{"compound": "actinium phosphide", "space_group": "No. 225", "method": "r²SCAN+rVV10", "total magnetic moment [μB per formula unit]": 0.00}
{"compound": "ScGe", "space_group": "Fm-3m", "method": "r2SCAN meta-GGA", "magnetic moment per formula unit [μB]": 0.00}
{"compound": "MgZn₂Be₂Te₅ (magnesium zinc beryllium telluride)", "space_group": "No. 122", "method": "r²SCAN+rVV10", "net moment [μB/formula unit]": 0.00}
{"compound": "Co₃Bi₂S₂ (cobalt bismuth sulfide)", "space_group": "No. 12", "method": "GGA-PBE", "remark": "other calculations of this phase find no net moment", "total magnetic moment per formula unit [μB]": 0.98}
{"compound": "Fe₂AlB₂ MAB phase", "method": "SCAN", "net moment per formula unit [μB]": 2.98}
{"compound": "Sc₃VIr₄ intermetallic", "space_group": "No. 166", "method": "GGA-PBEsol", "remark": "another spin order may be lower", "total magnetic moment [μB per formula unit]": 1.58}
{"compound": "CeNiGe", "space_group": "P63/mmc", "method": "r2SCAN meta-GGA", "magnetic moment [μB/formula unit]": 0.00}
{"compound": "VSiO₄", "space_group": "No. 109", "method": "r²SCAN+rVV10", "net magnetic moment [μB/formula unit]": 1.00}
{"compound": "SrCa₂CuZn₂Si₃", "space_group": "No. 63", "method": "DFT-LDA", "total spin moment per formula unit [μB]": 0.00}
{"compound": "WMnB", "space_group": "P4/m", "method": "r2SCAN meta-GGA", "total spin moment [μB/formula unit]": 0.00}
{"compound": "Na₂AlF₅ (sodium aluminum fluoride)", "space_group": "No. 123", "method": "r²SCAN+rVV10", "M_tot [μB per formula unit]": 0.00}
{"compound": "Mn2C", "space_group": "Pnnm", "method": "GGA-PBEsol", "total spin moment [μB per formula unit]": 2.94}